DFT results

GaV6Ti (Amm2, no. 38) was studied in r2SCAN meta-GGA, where its quadrupole coupling size (Ga) equals 11.0 MHz and its highest NQR line (Ga) equals 5.49 MHz.

Sn3TeSe5 (R3, no. 146) (under biaxial strain of -0.75% in the (0001) plane) was studied in DD-r²SCANH, where its calculated band gap equals 1.01 eV.

Within r²SCAN+U and HSE06, MnCoP2O7 (P1, no. 1) (remark: signs depend on the cell's orientation) is found to have a piezoelectric strain coefficient (d11) of 1.0 pC/N, a piezoelectric strain coefficient (d12) of -6.5 pC/N, a piezoelectric strain coefficient (d13) of 7.0 pC/N, a piezoelectric strain coefficient (d14) of -2.3 pC/N, a piezoelectric strain coefficient (d15) of -2.3 pC/N and a piezoelectric strain coefficient (d16) of -3.4 pC/N.

Within r2SCAN meta-GGA, Sn4Cu4Ti3 (I-42m, no. 121) is found to have a calculated least direct gap of 0.39 eV.

Within DFT (PBEsol), FeMn2Si (F-43m, no. 216) (remark: doubtful) is found to have a formation energy of -0.41 eV per atom.

Within HSE06 hybrid DFT, C8H4FNO2 (P21/c, no. 14) is found to have a calculated least direct gap of 2.85 eV and a calculated band gap with spin-orbit coupling of 2.80 eV.

VFePt6 (P4/mmm) was studied in r2SCAN meta-GGA, where its mean Bader charge (V) equals 1.43 e, its mean Bader charge (Fe) equals 1.03 e and its mean Bader charge (Pt) equals -0.41 e.

Within PET-OMAD-S (machine-learned potential), Cu2LiTlBr4 (I222, no. 23) is found to have a formation energy of -0.77 eV per atom.

Ba3In2Si2 (Immm) was studied in r2SCAN meta-GGA, where its bulk modulus equals 36 GPa.

Within r2SCAN meta-GGA, AlGa5Ca6 (Cmmm, no. 65) is found to have a reflectance (450 nm) of 55 %, a reflectance (550 nm) of 64 %, a reflectance (633 nm) of 69 % and a reflectance (650 nm) of 68 %.

NpFr3F6 (C2/m, no. 12) was studied in r²SCAN shifted to the HSE06 gap, where its refractive index at 589 nm (nearly perpendicular to the ab plane) equals 1.55, its refractive index at 589 nm (along b) equals 1.56 and its refractive index at 589 nm (at 4° from a) equals 1.58.

Within r2SCAN meta-GGA, Na2O (Fm-3m, no. 225) is found to have a density of 2.48 g/cm³, an energy above competing phases of -383 meV/atom and a cohesive energy of 3.02 eV/atom. In the lab, it shows a density of 2.39 g/cm³ (fluorite, X-ray) and a cohesive energy of 881 kJ/mol (atomization energy of the solid).